[HSE06 hybrid DFT] CaMg30TiO32 in P4/mmm: calculated band gap = 1.86 eV